DFT results

triclinic AgBiRuO4 (P-1, #2) by r²SCAN+rVV10 -> density 8.55 g/cm³, energy above competing phases 158 meV/atom, cohesive energy 4.33 eV/atom
ScAs3Se6 (P2/m) by r²SCAN+rVV10 -> density 5.06 g/cm³, energy above competing phases 13 meV/atom, cohesive energy 3.54 eV/atom
amorphous Ge33S67 by r²SCAN+rVV10 (remark: a learned potential made the glass) -> density 2.70 g/cm³
Si0.42Mg0.34Sc0.24O1.54 glass by a learned potential -> density 2.897 g/cm³, number density 79.864 atoms/nm³, mean coordination of the cations 4.727